Calculations on tetragonal Ba$_{2}$AuSn (No. 123) with r²SCAN yield an energy above hull of 82 meV/atom, a cohesive energy of 3.43 eV/atom, a states at Fermi level of 0.58 per eV per atom, an unenhanced Sommerfeld coefficient of 5.48 mJ/(mol K²), a density of 7.06 g/cm³ and a formation energy with spin-orbit coupling of -0.725 eV/atom.
With r²SCAN, we obtain for monoclinic Ti$_{3}$Co$_{4}$As$_{4}$ (No. 6) an energy above hull of 134 meV/atom, a cohesive energy of 4.65 eV/atom, a states at Fermi level of 0.36 per eV per atom, an unenhanced Sommerfeld coefficient of 9.5 mJ/(mol K²) and a density of 7.16 g/cm³.
Calculations on tetragonal SrMg$_{2}$In$_{2}$ (No. 129) with r²SCAN yield an energy above hull of 46 meV/atom, a cohesive energy of 2.34 eV/atom, a states at Fermi level of 0.53 per eV per atom, an unenhanced Sommerfeld coefficient of 6.20 mJ/(mol K²) and a density of 4.33 g/cm³.
Calculations on monoclinic Ba$_{3}$Mg$_{2}$Zn$_{4}$ (No. 12) with r²SCAN yield an energy above hull of 28 meV/atom, a cohesive energy of 1.87 eV/atom, a states at Fermi level of 0.61 per eV per atom, an unenhanced Sommerfeld coefficient of 12.96 mJ/(mol K²) and a density of 4.31 g/cm³.
Calculations on Ca3IrAg (Fmmm) with r²SCAN yield an energy above hull of 35 meV/atom, a cohesive energy of 3.56 eV/atom, a states at Fermi level of 0.43 per eV per atom, an unenhanced Sommerfeld coefficient of 5.10 mJ/(mol K²), a density of 5.47 g/cm³ and a formation energy with spin-orbit coupling of -0.294 eV/atom.
Calculations on trigonal Y$_{2}$Zn$_{6}$In (No. 164) with r²SCAN yield an energy above hull of 79 meV/atom, a cohesive energy of 2.51 eV/atom, a states at Fermi level of 0.60 per eV per atom, an unenhanced Sommerfeld coefficient of 12.69 mJ/(mol K²) and a density of 6.79 g/cm³.
Calculations on monoclinic Co$_{2}$Pt (No. 12) with r²SCAN yield an energy above hull of 40 meV/atom, a cohesive energy of 5.13 eV/atom, a states at Fermi level of 0.81 per eV per atom, an unenhanced Sommerfeld coefficient of 5.76 mJ/(mol K²), a density of 13.87 g/cm³ and a formation energy with spin-orbit coupling of -0.074 eV/atom.
With r²SCAN, we obtain for ScNiZnIn (F-43m) an energy above hull of 72 meV/atom, a cohesive energy of 3.52 eV/atom, a states at Fermi level of 0.45 per eV per atom, an unenhanced Sommerfeld coefficient of 4.24 mJ/(mol K²) and a density of 7.27 g/cm³.